DFT results

Q: What does PBEsol+DMFT give for Ag2In4Ni2BiSb3 in C2?
A: The γel is 13.73 mJ/(mol K²).

Q: What does r²SCAN+rVV10 give for Tl3USe3 in P21/m?
A: The energy above the ground-state hull is 41 meV/atom, the E_coh is 3.88 eV/atom, the Fermi-level density of states is 0.24 per eV per atom, the bare Sommerfeld coefficient is 3.92 mJ/(mol K²), the density is 8.07 g cm⁻³ and the spin-orbit-corrected formation energy per atom is -0.797 eV/atom.

Q: What does PBEsol+DMFT give for Mo3InO9 in P6mm (+2.4% [0001] uniaxial strain)?
A: The γel is 35.24 mJ/(mol K²).

Q: What does PBEsol+DMFT give for Ca2CrO4 in I4/mmm (strained +1.5% in shear between [110] and [001])?
A: The γel is 36.988 mJ/(mol K²).

Task: estimate the r²SCAN result for ZrTi7N8 in Fm-3m.
Answer: heat capacity Cp at 300 K 312 J/(mol K), specific heat capacity at 300 K 0.580 J g⁻¹ K⁻¹ and electronic specific heat Cel 5 J/(mol K)

Task: estimate the r²SCAN result for Ta2CuGa3 in P63/mmc.
Answer: energy above the ground-state hull 0.0 meV/atom, E_coh 5.00 eV/atom, Fermi-level density of states 0.17 per eV per atom, bare Sommerfeld coefficient 2.40 mJ/(mol K²), density 12.01 g cm⁻³ and spin-orbit-corrected formation energy per atom -0.286 eV/atom

Task: estimate the PBEsol+DMFT result for Hf2TiTe6 in P-3m1.
Answer: γel 7.371 mJ/(mol K²)

Task: estimate the PBEsol+DMFT result for a (100) film of Zr2Ni2Sb (around 10 Å in thickness, indices relative to the ordered structure's axes, outermost Ni exchanged for Co).
Answer: γel 13.190 mJ/(mol K²)

Task: estimate the r²SCAN result for RhPd5 in P4/mmm.
Answer: energy above the ground-state hull 23 meV/atom, E_coh 4.30 eV/atom, Fermi-level density of states 1.13 per eV per atom, bare Sommerfeld coefficient 15.96 mJ/(mol K²) and density 11.84 g cm⁻³

Task: estimate the first-order quasi-harmonic phonons in HSE06 (with r²SCAN's k-mesh correction) result for Y2CdN in Cmcm.
Answer: mean linear thermal expansivity αV/3 at 300 K from HSE06 11.23 10⁻⁶/K, HSE06 average coefficient of linear thermal expansion between 300 and 1000 K 12.0 10⁻⁶/K, average Grüneisen parameter at 300 K (HSE06) 1.48, (∂P/∂T)_V at 300 K (HSE06) 2.78 MPa/K, Reuss bulk modulus BR at 300 K (HSE06) 80.4 GPa and constant-pressure heat capacity Cp at 300 K (HSE06) 93.6 J/(mol K)

Q: What does r²SCAN give for PdAg in I41/amd?
A: The energy above the ground-state hull is 0.0 meV/atom, the E_coh is 3.56 eV/atom, the Fermi-level density of states is 0.27 per eV per atom, the bare Sommerfeld coefficient is 1.26 mJ/(mol K²) and the density is 11.12 g cm⁻³.

Q: What does PBEsol+DMFT give for Hf2SnV2Se10 in P-3m1?
A: The γel is 80.89 mJ/(mol K²).

Q: What does PBEsol, harmonic, at constant volume give for NiAs-type ScTe in P63/mmc (element: Te)?
A: The isochoric heat capacity at T = 298 K from harmonic lattice dynamics (DFT-PBEsol) is 47.6 J/(mol K).

Task: estimate the PBEsol+DMFT result for YTiAl in P4/nmm.
Answer: γel 9.888 mJ/(mol K²)

Q: What does r²SCAN+rVV10 give for Ba2TmInSe5 in Cmc21?
A: The molar heat capacity at constant volume at 50 K is 104.4 J/(mol K), the molar heat capacity at constant volume at 100 K is 174.6 J/(mol K), the molar heat capacity at constant volume at 200 K is 209.7 J/(mol K), the molar heat capacity at constant volume at 298 K is 217.8 J/(mol K), the molar heat capacity at constant volume at 600 K is 222.3 J/(mol K) and the molar heat capacity at constant volume at 1000 K is 224.1 J/(mol K).

Q: What does PBEsol+DMFT give for the (110) surface plane of TiCo3Al2 in P4/mmm (4.1 Å thick film)?
A: The γel is 22.644 mJ/(mol K²).

Task: estimate the PET-MAD, harmonic, at constant volume, on a structure that the potential relaxed and DFT didn't result for AuTaO4 in P21/c.
Answer: MLIP harmonic CV(298 K) 114.6 J/(mol K)

Task: estimate the PBEsol+DMFT result for LaFe2Pb in P63/mmc.
Answer: γel 78.32 mJ/(mol K²)

Q: What does r²SCAN+rVV10 give for Ag2BiSbTe4 in P2/m?
A: The energy above the ground-state hull is 16 meV/atom, the E_coh is 2.85 eV/atom, the Fermi-level density of states is 0.13 per eV per atom, the bare Sommerfeld coefficient is 2.40 mJ/(mol K²), the density is 7.71 g cm⁻³ and the spin-orbit-corrected formation energy per atom is -0.112 eV/atom.

Q: What does r²SCAN+rVV10 give for amorphous Hf70Sc30 oxynitride with 50% N (remark: a learned potential made the glass)?
A: The vibrational entropy at 300 K is 2.42 k_B per atom and the zero-point energy is 67.9 meV/atom.

Q: What does PBEsol+DMFT give for Ni5Cu in P4/mmm?
A: The γel is 103.98 mJ/(mol K²).

Q: What does PBEsol+DMFT give for CsCl-type VRu?
A: The γel is 9.654 mJ/(mol K²).

Task: estimate the r²SCAN result for Cu2CdSnSe2S2 in Fmm2.
Answer: vibrational entropy at 50 K 46.4 J/(mol K), vibrational entropy at 100 K 116.8 J/(mol K), vibrational entropy at 200 K 224.8 J/(mol K), vibrational entropy at 298 K 296.8 J/(mol K), vibrational entropy at 600 K 432.0 J/(mol K) and vibrational entropy at 1000 K 532.8 J/(mol K)

Task: estimate the PBEsol+DMFT result for CoNiPt2 in Pmmm ((3,3) superlattice).
Answer: γel 49.52 mJ/(mol K²)

Q: What does r²SCAN give for Dy2Ru3Ga9 in Cmcm?
A: The energy above the ground-state hull is 0.0 meV/atom, the Fermi-level density of states is 0.43 per eV per atom, the bare Sommerfeld coefficient is 14.1 mJ/(mol K²) and the density is 9.03 g cm⁻³.

Task: estimate the r²SCAN result for Mg4Rh2GeSi in P-6m2.
Answer: energy above the ground-state hull 22 meV/atom, E_coh 3.83 eV/atom, Fermi-level density of states 0.22 per eV per atom, bare Sommerfeld coefficient 4.08 mJ/(mol K²) and density 4.93 g cm⁻³

Task: estimate the r²SCAN, harmonic result for Cs5Mo4AsO16 in P-1.
Answer: upper bound over lower bound of the lowest forbidden phonon frequency range (DFT-r2SCAN, 1 if there is none) 1.06, vibrational zero-point energy at the r²SCAN level 59.1 meV/atom and r²SCAN-calculated S_vib at 298 K 788 J/(mol K)

Q: What does r²SCAN give for CaYAgIn in F-43m?
A: The energy above the ground-state hull is 7 meV/atom, the E_coh is 3.33 eV/atom, the Fermi-level density of states is 0.57 per eV per atom, the bare Sommerfeld coefficient is 5.36 mJ/(mol K²) and the density is 5.66 g cm⁻³.

Q: What does r²SCAN+rVV10 give for LiYUS4 in Imma?
A: The energy above the ground-state hull is 51 meV/atom, the E_coh is 5.41 eV/atom, the Fermi-level density of states is 0.10 per eV per atom, the bare Sommerfeld coefficient is 1.61 mJ/(mol K²), the density is 4.38 g cm⁻³ and the spin-orbit-corrected formation energy per atom is -1.943 eV/atom.

Q: What does r²SCAN give for Mg4Au3Ga in P4/mmm?
A: The energy above the ground-state hull is 24 meV/atom, the E_coh is 2.98 eV/atom, the Fermi-level density of states is 0.29 per eV per atom, the bare Sommerfeld coefficient is 5.52 mJ/(mol K²), the density is 8.86 g cm⁻³ and the spin-orbit-corrected formation energy per atom is -0.498 eV/atom.

Q: What does r²SCAN+rVV10, harmonic give for CsRbHf4Zr4N10 in P2/m?
A: The upper bound over lower bound of the lowest forbidden phonon frequency range (DFT-r2SCAN, 1 if there is none) is 1.3, the vibrational zero-point energy at the r²SCAN level is 59.8 meV/atom and the r²SCAN-calculated S_vib at 298 K is 438 J/(mol K).

Q: What does r²SCAN give for Ca8LaPt6 in R-3?
A: The energy above the ground-state hull is 35 meV/atom, the E_coh is 4.55 eV/atom, the Fermi-level density of states is 0.35 per eV per atom, the bare Sommerfeld coefficient is 12.3 mJ/(mol K²), the density is 7.07 g cm⁻³ and the spin-orbit-corrected formation energy per atom is -0.865 eV/atom.